DFT results

## Cu2InGaO4 in P-3m1, interstitial H, in the growth that favours it most
r2SCAN with HSE06 band edges results
formation energy E_f of the defect with charge +1 for a Fermi level at the top of the valence band: 0.56 eV

## CoFeZr6 in No. 38
DFT (r2SCAN) results
shear elastic modulus: 35.8 GPa
modulus of elasticity: 96.0 GPa
Poisson's ratio: 0.34
calculated density: 6.86 g cm⁻³
modulus of hydrostatic compression: 99.4 GPa
universal anisotropy: 0.30

## CuF4Y in No. 88
DFT (r2SCAN) results
average volume per atom: 13.1 Å³/atom

## GaMoO3 in No. 15, at 300 K
r2SCAN+U results
phonon frequency below which 50% of the heat is carried: 58 cm-1
phonon frequency below which 90% of the heat is carried: 159 cm-1

## D03 Co3Fe(100), top layer 2 Co, then FeCo
DFT (r2SCAN) results
electron work function: 3.91 eV

## AuPtZr2 in No. 11
DFT (r2SCAN) results
average Bader volume per Zr atom: 13.9 Å³
average Bader volume per Pt atom: 26.0 Å³
average Bader volume per Au atom: 25.5 Å³

## Y2O2Te in I4/mmm, Y vacancy
r2SCAN with HSE06 band edges results
remark: further charges may be stable
unpaired-spin count for q = -2: 1
unpaired-spin count for q = -3: 0.00

## Br6HMoTl in No. 5
hybrid DFT (HSE06) results
computed direct gap E_g^dir: 1.17 eV

## Co2IrNb2 in No. 127
DFT (r2SCAN) results
average Bader charge of Nb: 1.31 e
average Bader charge of Co: -0.69 e
average Bader charge of Ir: -1.23 e

## LaPt in No. 63
DFT (r2SCAN) results
avg. imaginary dielectric constant from band-to-band transitions (800–2500 nm): 14.4
average C_abs/V of a small sphere in water (λ = 700–1350 nm): 10.5 μm² per μm³
average C_abs/V of a small sphere in water (λ = 400–700 nm): 13.6 μm² per μm³

## Se7Ta2TeTi2 in No. 6, -1% biaxial strain in the (001) plane
r2SCAN+D3(BJ) results
average volume per atom: 22.3 Å³/atom

## Co4MgTb(111) in No. 216, top layer Co, then Mg
DFT (r2SCAN) results
electron work function: 3.46 eV

## glassy Si0.64B0.29Al0.07O0.496N0.882
r2SCAN+rVV10 results
remark: a learned potential made the glass
average Born dynamical charge of aluminum: 2.79 e
average Born dynamical charge of boron: 2.07 e
average Born dynamical charge of nitrogen: -2.20 e
average Born dynamical charge of oxygen: -1.88 e
average Born dynamical charge of silicon: 3.25 e

## AsCuSc2Se2 in No. 160
hybrid DFT (HSE06) results
formation energy per atom: -1.39 eV atom⁻¹

## BaPbPdTl in No. 36
DFT (r2SCAN) results
interband ε_2 at 3 eV: 13
interband ε_2 at 5 eV: 5.5

## Ca2O6ScTa in No. 225, on the lattice of Ca2ScBiO6
GW (G0W0 from r2SCAN) results
computed band-gap energy: 5.11 eV

## As2SSc6Se3 in No. 12
DFT (r2SCAN) results
46 component of the elastic stiffness tensor in Voigt notation: -10.1 GPa

## CuLa3Se7Sn in No. 173, +1.2% biaxial strain in the (0001) plane
DFT (PBEsol) results
min. optical phonon freq. at Γ (imag. as negative): 43.15 cm-1
average ε_∞: 9.711
mean long-wavelength refractive index: 3.116

## Ni2ScZn in No. 225
DFT (r2SCAN) results
average Bader volume per Sc atom: 9.8 Å³
average Bader volume per Ni atom: 15.1 Å³
average Bader volume per Zn atom: 13.5 Å³

## F6PbZr(111) in No. 67, top layer half a plane of F, then F, half a plane of F and Pb, from the bulk band edges
DFT (r2SCAN) results
surface EA: 3.22 eV

## F6Ge4S in No. 146
GLLB-SC results
hole eff. mass (directional harmonic avg.): 1.187 mₑ

## Rb2Te3 in Pnma, As on Te's site, site 4c at 0.38 0.25 0.17
r2SCAN+rVV10 with HSE06 band edges results
PL FWHM (300 K, hole capture, initial charge -1): 0.27 eV

## BaGa2MgZn2 in No. 164
PET-OMat-S (machine-learned potential) results
min. optical phonon freq. at Γ (imag. as negative): 44.28 cm-1

## OPYZn in No. 166
Boltzmann equation in r2SCAN results
coherence fraction κ_C/(κ_P + κ_C) at 300 K from r2SCAN BTE calculations: 2.00 %
κ_L,max/κ_L,min at 300 K (r2SCAN, BTE): 1.62
300 K lattice thermal conductivity (LTC) in the lowest-κ direction from r2SCAN Boltzmann transport calculations: 6.06 W/(m·K)
average phonon broadening relative to mode frequency at 300 K from the BTE with the r2SCAN functional: 2.00 %
orientationally averaged κ_lat at 300 K from r2SCAN: 8.6 W/(m·K)

## K3NaO10Se4 in No. 6
SG4 results
remark: doubtful
electron effective mass: 2.88 mₑ

## AsSc5Sn2 in No. 140
DFT (r2SCAN) results
average Bader charge of Sc: 1.24 e
average Bader charge of Sn: -1.92 e
average Bader charge of As: -2.04 e

## GaRh2V in No. 123, neutral Ga vacancy (Vac_{Ga}), 32-atom cell, from the pure elements
hybrid DFT (HSE06) results
remark: doubtful: it includes the strain energy of another functional's geometry
E_f: 2.48 eV

## MgHg4Te5 in R3m, on the lattice of CdHg4Te5
DFT (r2SCAN) results
average nearest-neighbor distance ⟨d_NN⟩: 2.841 angstrom
average nearest-neighbor distance at the 4-coordinate Mg site: 2.817 angstrom

## Mg2Sr3Zn in No. 123
DFT (r2SCAN) results
bare intraband plasma frequency ħω_p: 4.30 eV
lowest-energy plasmon: 8.93 eV
localized surface plasmon resonance quality factor −ε_1/ε_2 at 633 nm: 0.47
solar energy absorption of an opaque layer: 34 %
daylight transmission at 10 nm thickness: 39 %
hyperbolic spectral bandwidth Δ(ħω): 0.00 eV

## CsW2O2F9 in P2/c
DFT (r2SCAN) results
electric field gradient V_zz at Cs: -2.93 ×10²¹ V/m²
(V_xx − V_yy)/V_zz at the Cs site: 0.02
absolute value of eQV_zz/h at the cesium nucleus: 0.243 MHz
highest NQR transition frequency for Cs: 0.052 MHz
electric field gradient V_zz at W: 1.69 ×10²¹ V/m²
(V_xx − V_yy)/V_zz at the W site: 0.74

## AgZnGaF6 in P-31c
DFT (r2SCAN) results
highest polar longitudinal optical phonon frequency: 534 cm-1

## N2O6Sr in No. 205
DFT (r2SCAN) results
electric field gradient V_zz at Sr: -2.38 ×10²¹ V/m²
(V_xx − V_yy)/V_zz at the Sr site: 0.00
absolute value of eQV_zz/h at the strontium nucleus: 17.6 MHz
highest NQR transition frequency for Sr: 2.93 MHz
electric field gradient V_zz at N: -0.45 ×10²¹ V/m²
(V_xx − V_yy)/V_zz at the N site: 0.00